With vdW-DF2, we obtain for CdGeSe2 (space group P4/mmm) an elastic constant C13 of 23.53 GPa, an elastic constant C33 of 97.24 GPa, an elastic constant C44 of 21.54 GPa, a Poisson's ratio (Hill average) of 0.266, a longitudinal speed of sound in a polycrystal of 3.970 km/s and a transverse speed of sound in a polycrystal of 2.241 km/s.
Calculations on InGa3Al4P8 (space group R3m) with r2SCAN meta-GGA yield an elastic constant C13 of 42.57 GPa, an elastic constant C33 of 175.6 GPa, an elastic constant C44 of 44.15 GPa, a Poisson's ratio (Hill average) of 0.255, a Vickers hardness (empirical estimate) of 7.622 GPa and a longitudinal speed of sound in a polycrystal of 6.764 km/s.
Calculations on BaPtWO6 (space group P312) with DFT (PBEsol) yield an elastic constant C13 of 64.92 GPa, an elastic constant C33 of 102.2 GPa, an elastic constant C44 of 32.96 GPa, a Poisson's ratio (Hill average) of 0.345, a longitudinal speed of sound in a polycrystal of 4.360 km/s and a transverse speed of sound in a polycrystal of 2.122 km/s.
Calculations on La2RuAlO6 (space group R-3) with DFT (PBEsol) yield an elastic constant C13 of 150.2 GPa, an elastic constant C33 of 274.5 GPa, an elastic constant C44 of 69.06 GPa, a largest spin moment on one atom of 0.603 μB, a Poisson's ratio (Hill average) of 0.361 and a longitudinal speed of sound in a polycrystal of 6.220 km/s.
Calculations on IrCo4 (space group I4/m) with DFT (PBEsol) yield an elastic constant C13 of 158.6 GPa, an elastic constant C33 of 295.4 GPa, an elastic constant C44 of 186.9 GPa, a largest spin moment on one atom of 1.270 μB, a Poisson's ratio (Hill average) of 0.245 and a longitudinal speed of sound in a polycrystal of 5.449 km/s.
With r2SCAN meta-GGA, we obtain for Li2SrSe2 (space group P-3m1) an elastic constant C13 of 22.80 GPa, an elastic constant C33 of 79.14 GPa, an elastic constant C44 of 30.33 GPa, a Poisson's ratio (Hill average) of 0.211, a longitudinal speed of sound in a polycrystal of 4.554 km/s and a transverse speed of sound in a polycrystal of 2.757 km/s.
Calculations on Li2HgSiSe4 (space group I-42m) with DFT (PBEsol) yield an elastic constant C13 of 28.54 GPa, an elastic constant C33 of 43.89 GPa, an elastic constant C44 of 13.86 GPa, a Poisson's ratio (Hill average) of 0.333, a longitudinal speed of sound in a polycrystal of 3.380 km/s and a transverse speed of sound in a polycrystal of 1.692 km/s.
Calculations on ordered InP0.875As0.125 (space group P3m1) with DFT (PBEsol) yield an elastic constant C13 of 35.89 GPa, an elastic constant C33 of 127.2 GPa, an elastic constant C44 of 25.57 GPa, a Poisson's ratio (Hill average) of 0.295, a Vickers hardness (empirical estimate) of 4.677 GPa and a longitudinal speed of sound in a polycrystal of 4.668 km/s.
With DFT (PBEsol), we obtain for Sr3STe2 (space group I4/mmm) an elastic constant C13 of 12.27 GPa, an elastic constant C33 of 95.44 GPa, an elastic constant C44 of 17.14 GPa, a Poisson's ratio (Hill average) of 0.240, a longitudinal speed of sound in a polycrystal of 3.946 km/s and a transverse speed of sound in a polycrystal of 2.307 km/s.
With r2SCAN meta-GGA, we obtain for RaCrS2 (space group P4/nmm) an elastic constant C13 of 19.73 GPa, an elastic constant C33 of 99.51 GPa, an elastic constant C44 of 17.68 GPa, a largest spin moment on one atom of 3.523 μB, an orbital moment of the most magnetic element of -0.021 μB and a Poisson's ratio (Hill average) of 0.281.
Calculations on ordered Ba0.8Ca0.2Se (space group I4/mmm) with DFT (PBEsol) yield an elastic constant C13 of 14.29 GPa, an elastic constant C33 of 96.02 GPa, an elastic constant C44 of 16.29 GPa, a Poisson's ratio (Hill average) of 0.260, a longitudinal speed of sound in a polycrystal of 3.862 km/s and a transverse speed of sound in a polycrystal of 2.200 km/s.
Calculations on NaZnP (space group P-6m2) with DFT (PBEsol) yield an elastic constant C13 of 5.30 GPa, an elastic constant C33 of 54.02 GPa, an elastic constant C44 of 6.83 GPa and a Poisson's ratio (Hill average) of 0.287.
Calculations on HfTiN2S (space group I4mm) with AM05 yield an elastic constant C13 of 100.9 GPa, an elastic constant C33 of 232.7 GPa, an elastic constant C44 of 1.07 GPa and a Poisson's ratio (Hill average) of 0.424.
Calculations on MnAg8 (space group I4/mmm) with DFT (PBEsol) (remark: not the ground state) yield an elastic constant C13 of 107.2 GPa, an elastic constant C33 of 137.3 GPa, an elastic constant C44 of 53.03 GPa, a largest spin moment on one atom of 4.184 μB, a Poisson's ratio (Hill average) of 0.370 and a longitudinal speed of sound in a polycrystal of 3.970 km/s.
Calculations on ordered AlTe0.5Se0.5 (space group P-6m2) with rVV10 yield an elastic constant C13 of 11.31 GPa, an elastic constant C33 of 35.12 GPa, an elastic constant C44 of 8.62 GPa and a Poisson's ratio (Hill average) of 0.261.
With DFT-LDA, we obtain for SnSc4S7 (space group P-3m1) an elastic constant C13 of 21.20 GPa, an elastic constant C33 of 64.81 GPa, an elastic constant C44 of 14.55 GPa and a Poisson's ratio (Hill average) of 0.272.